r2SCAN+U predicts that Li3Co9O16 in P1 has an energy above the convex hull of 18 meV atom⁻¹ and a ρ_calc of 5.23 g cm⁻³.

HSE06 + SOC predicts that negative charge carriers (e⁻) in W2LaRbO8 in #12 (remark: The electrons are so heavy that they may hop rather than move in bands, which the calculation assumes) has a thermoelectric power at 300 K and a carrier density of 1e+18 cm⁻³ of -739 μV K⁻¹, a thermoelectric power at 300 K and a carrier density of 1e+19 cm⁻³ of -541 μV K⁻¹, a thermoelectric power at 300 K and a carrier density of 1e+20 cm⁻³ of -342 μV K⁻¹ and a thermoelectric power at 300 K and a carrier density of 1e+21 cm⁻³ of -133 μV K⁻¹.

HSE06 + SOC gives negative charge carriers (e⁻) in P4ON6 in #58 a thermoelectric power at 600 K and a carrier density of 1e+18 cm⁻³ of -641 μV K⁻¹, a thermoelectric power at 600 K and a carrier density of 1e+19 cm⁻³ of -443 μV K⁻¹, a thermoelectric power at 600 K and a carrier density of 1e+20 cm⁻³ of -248 μV K⁻¹ and a thermoelectric power at 600 K and a carrier density of 1e+21 cm⁻³ of -84 μV K⁻¹.

r2SCAN+rVV10 with HSE06 band edges gives Pb(110)/CoO(100) (remark: this method failed a lab check: a barrier's change between two metals on one substrate) an Ec − EF at the interface of 2.04 eV and an EF − Ev at the interface of 1.57 eV.

DFT (r2SCAN) predicts that Mn2VS4 in P-1 has an avg. on-site spring constant k of Mn of 131 N/m, an avg. on-site spring constant k of V of 127 N/m and an avg. on-site spring constant k of S of 129 N/m.

r2SCAN+rVV10 predicts that AuPt5Ba12 in #12 has an average Bader charge of Ba of 0.86 e, an average Bader charge of Pt of -1.77 e and an average Bader charge of Au of -1.49 e.

DFT (r2SCAN) predicts that Ca2RhHfO6 in P21/c has a ρ_calc of 6.34 g cm⁻³.

r2SCAN + SOC predicts that C44H30N4 in #2 has a VB spin splitting of 0.00 meV, a valence-band spin-splitting coefficient α of 0.00 eV Å, a conduction-electron spin splitting of 0.00 meV and a CB spin-splitting coefficient α of 0.00 eV Å.

r2SCAN+D3(BJ) predicts that BiNS2Cl6 in Immm has a computed bandgap energy of 0.53 eV.

r2SCAN + SOC predicts that Cu2Sr2O5 in #55 (remark: The undoped crystal's own electrons and holes change the coefficient by 10 μV/K or more up to 10²¹ per cm³ at 300 K, up to 10²¹ at 600 K and up to 10²¹ at 900 K, and the second set's often at heavier doping and lower temperature too. Those values, of which some even have their sign reversed, hang on the overlap, and on giving electrons and holes the same relaxation time. r2SCAN can close a real gap) has an intrinsic electrical conductivity in the c direction divided by the relaxation time at 300 K of 93 ×10¹⁸ per Ω m s, an intrinsic electrical conductivity in the c direction divided by the relaxation time at 600 K of 120 ×10¹⁸ per Ω m s and an intrinsic electrical conductivity in the c direction divided by the relaxation time at 900 K of 140 ×10¹⁸ per Ω m s.

DFT (r2SCAN) predicts that K2PaF6 in P-62m has a nearest-neighbour bond length d(Pa–F) of 2.27 Å and a nearest-neighbour bond length d(K–F) of 2.59 Å.

DFT (r2SCAN) predicts that OsTi4Hf in #12 has a nearest-neighbour bond length d(Ti–Os) of 2.54 Å and a nearest-neighbour bond length d(Hf–Os) of 2.78 Å.

DFT (r2SCAN) gives Ta3U2Ge4 in #62 a computed bandgap energy of 0.00 eV.

hybrid DFT (HSE06) gives monticellite (MgCaSiO4) a ΔHf of -3.07 eV atom⁻¹. Experimentally, it has a formation enthalpy of -2263.1 kJ/mol (monticellite, 298 K).

DFT (r2SCAN) predicts that SnAg3Y4 in #139 has a colour parameter L* of 74, a CIELAB a* of 0.00, a CIE 1976 b* coordinate of 8 and a CIELAB chroma C* of 8.

DFT (r2SCAN) gives IrFe3 in #166 an ε1 at 633 nm of -5.8 and an imaginary permittivity ε″ at 633 nm of 21.